Computed values

At the PET-MAD, harmonic, on a structure that the potential relaxed and DFT didn't level, Al4Ge3 in P-4m2 shows an upper edge divided by lower edge of the lowest-frequency gap in the phonon spectrum computed with a machine-learning force field (1 without a gap) of 1, a zero-point vibrational energy (ZPVE) from a machine-learning interatomic potential of 37.1 meV/atom and a harmonic lattice entropy at 298 K from ML force field phonons of 207.9 J/(mol K).
At the PET-MAD, harmonic, on a structure that the potential relaxed and DFT didn't level, Bi3GaSe6 in P2_1/m shows an upper edge divided by lower edge of the lowest-frequency gap in the phonon spectrum computed with a machine-learning force field (1 without a gap) of 1.08, a zero-point vibrational energy (ZPVE) from a machine-learning interatomic potential of 21.3 meV/atom and a harmonic lattice entropy at 298 K from ML force field phonons of 443 J/(mol K).